First-principles data

[DFT (r2SCAN)] FeGa2S2Se2 (space group C2): stiffness coefficient c46 = 0.1 GPa